CaY3Se4 (Cmmm) was studied in r²SCAN, where its L* equals 66, its color coordinate a* equals 21, its colour coordinate b* equals 61 and its chroma in the CIE L*a*b* colour space equals 64. Within a fit to the RPA's screening (on r²SCAN's bands), AgMgBeAlTe4 (I-4, No. 82) is found to have a screening parameter of 1.15 Å⁻¹. Within GGA-PBEsol, Fe5Ir (Cmmm) is found to have an average DOS within approximately ±0.2 eV of the Fermi level of 0.919 states/eV per atom, a spin polarization near E_F of 21.42 % and a largest local magnetic moment (spin contribution) of 2.493 μB. Within r²SCAN+rVV10, ordered W0.5Mo0.5Te2 (Cmm2, No. 35) is found to have a calculated a_V (lowest direct gap) of -0.84 eV and a hydrostatic bulk modulus of 30.3 GPa. Within r²SCAN, MgNb4O10 (P1, No. 1) is found to have a mass per unit volume of 5.21 g/cm³, an E_hull (compound itself excluded from the hull) of 73 meV per atom and an energy of cohesion of 6.54 eV atom⁻¹. RbCuCl2F (I4/mcm, No. 140) was studied in r²SCAN shifted to the HSE06 gap, where its n(0) equals 1.80, its high-frequency dielectric constant ε_∞ equals 3.23, its 589 nm refractive index equals 1.87, its optical birefringence (λ → ∞) equals 0.045, its optical birefringence at 589 nm equals 0.084 and its Abbe number V_d equals 13. Mg3MnO4 (Pmmm, No. 47) (+1.6% biaxial strain in the (010) plane) was studied in LDA, where its calculated bandgap equals 1.24 eV. Within r²SCAN+U, Co2V2O7 (P21/c, No. 14) is found to have a shear modulus of 51 GPa and a Young modulus of 132 GPa.